Simulation summary

formula, symmetry, system, theory, "bulk resistivity × MFP, c direction [10⁻¹⁶ Ω m²]"
Al3CuTi, P3m1, -, r²SCAN, 6.909
RuYLa2Ca, P4/mmm, at the lattice parameters of SrLa2YRu, GGA-PBEsol, 17.61
Hf2ZnGa3, R-3m, -, r²SCAN, 24.30
Li3Ca2, P-3m1, -, GGA-PBEsol, 13.54
Al3NiPd2, P4/mmm, -, GGA-PBEsol, 9.926
MoTiC, R-3m, -, r²SCAN, 21.36